DFT results

Formula & Space group & System & Functional & Result & measured \\
\hline
monoclinic LiMn3O6 & No. 8 & - & r2SCAN & average volume per atom 10 Å³/atom & - \\
Sr2Ir4Ga3Sn & P-4m2 & 193Ir Mössbauer spectrum & r2SCAN & mean IS (vs. metallic Ir) 0.34 mm/s & - \\
orthorhombic dibarium silicide (101) surface & No. 62 & top layer BaSi, then Ba, from the bulk band edges & r2SCAN & surface ionisation energy 2.3 eV & - \\
cubic Au3TaSe4 & No. 215 & - & DD-r2SCANH & calculated min. direct gap 1.928 eV & - \\
α-caesium chloride & No. 221 & using the r2SCAN-rVV10 relaxed structure & an optimally tuned hybrid with spin-orbit coupling & calculated smallest direct gap 8.58 eV & band gap = 8.3 eV \\
MnCr2VO6 & P1 & - & r2SCAN+U & elastic shear modulus 92.7 GPa; modulus of elasticity 242 GPa; Poisson's ratio 0.30; calculated density 5.04 g/cc; B 205 GPa; universal anisotropic index 0.06 & - \\
orthorhombic Hf2MnCo6 & No. 69 & - & r2SCAN+SOC & Hf orbital moment for magnetization along the c axis -0.024 Bohr magnetons & - \\
BaAg2Au9 & R-3m & - & r2SCAN & CIELAB lightness L* 80; redness (a*) 1; yellowness (b*) 11; C* 11 & - \\